compound, symmetry, theory, remark, mean AM spin splitting at the HSE06 level [eV]
RuOCl2, Immm, a test of r²SCAN+rVV10's magnetic order (no splitting calculated), -, 0.000
Tl₂Cu₃Pd₂PtO₈, C2/c, a study of an altermagnet's splitting in HSE06 (with r²SCAN+rVV10's k-mesh correction), from a coarse k-mesh, 0.065
Mn₂TeI₂, Cc, a study of an altermagnet's splitting in HSE06 (with r²SCAN's k-mesh correction), from a coarse k-mesh, 0.075
ZnMn₂OF₄, Imm2, a study of an altermagnet's splitting in HSE06 (with r²SCAN+U's k-mesh correction), from a coarse k-mesh, 0.028
LiGd₂RuO₆, P2₁/c, a test of r²SCAN's magnetic order (no splitting calculated), -, 0.000
CrF₄, P2₁/c, a test of r²SCAN+U's magnetic order (no splitting calculated), -, 0.000
Rb₂ZnMn₂S₄, P4₂/nnm, a study of an altermagnet's splitting in HSE06 (with r²SCAN's k-mesh correction), -, 0.091
γ-FeO(OH), Cmc2₁, a test of r²SCAN+U's magnetic order (no splitting calculated), -, 0.000
CoNbO4, P-421m, a test of r²SCAN+U's magnetic order (no splitting calculated), -, 0.000
beta-MnO₂, -, a study of an altermagnet's splitting in HSE06 (with r²SCAN+U+rVV10's k-mesh correction), from a coarse k-mesh, 0.101
RbMn2P2H, I4mm, a study of an altermagnet's splitting in HSE06 (with r²SCAN's k-mesh correction), from a coarse k-mesh, 0.388
Fe₂HF₇, I4₁md, a study of an altermagnet's splitting in HSE06 (with r²SCAN+U's k-mesh correction), -, 0.041
wolframite-type MnReO₄, P2/c, a test of r²SCAN's magnetic order (no splitting calculated), -, 0.000
double perovskite Ca₂FeOsO₆, -, a study of an altermagnet's splitting in HSE06 (with r²SCAN's k-mesh correction), -, 0.046
MgMnS₂, Imm2, a study of an altermagnet's splitting in HSE06 (with r²SCAN+rVV10's k-mesh correction), from a coarse k-mesh, 0.141
BaNiO₂, I2₁2₁2₁, a study of an altermagnet's splitting in HSE06 (with r²SCAN+U's k-mesh correction), -, 0.042
CsVWCl₇, P4₂/mmc, a test of r²SCAN+rVV10's magnetic order (no splitting calculated), -, 0.000
beta-Fe₂(OH)₃Cl, -, a test of r²SCAN's magnetic order (no splitting calculated), -, 0.000
pyrochlore Y₂Ru₂O₇, -, a test of r²SCAN's magnetic order (no splitting calculated), -, 0.000
Mn₂PoTe, P6̄m2, a study of an altermagnet's splitting in HSE06 (with r²SCAN+rVV10's k-mesh correction), from a coarse k-mesh, 0.250
Fe(OH)Cl, Cmc2₁, a test of r²SCAN's magnetic order (no splitting calculated), -, 0.000
Cr2OBr2, Fddd, a study of an altermagnet's splitting in HSE06 (with r²SCAN+rVV10's k-mesh correction), -, 0.067
BiFe₂F₃, C2, a test of r²SCAN+U's magnetic order (no splitting calculated), -, 0.000
YRuO₃, Pnma, a study of an altermagnet's splitting in HSE06 (with r²SCAN's k-mesh correction), from a coarse k-mesh, 0.022
MnFe₂Sn₂O₇(OH)₃, Pmn2₁, a study of an altermagnet's splitting in HSE06 (with r²SCAN's k-mesh correction), from a coarse k-mesh, 0.116
KRuF4, P21/c, a test of r²SCAN's magnetic order (no splitting calculated), -, 0.000
NaBiCu2O4, Cmcm, a study of an altermagnet's splitting in HSE06 (with r²SCAN's k-mesh correction), -, 0.042
Ni₂(BO₃)(NO₃), R32, a test of r²SCAN+U's magnetic order (no splitting calculated), -, 0.000
Ba₄Fe₂S₄I₅, I4/m, a test of r²SCAN+rVV10's magnetic order (no splitting calculated), -, 0.000
Sr₄Fe₄O₁₁, Cmmm, a test of r²SCAN+U's magnetic order (no splitting calculated), -, 0.000
corundum-type Co₂O₃, -, a test of r²SCAN+U's magnetic order (no splitting calculated), -, 0.000
CoTeO₄, Pnc2, a test of r²SCAN+rVV10's magnetic order (no splitting calculated), -, 0.000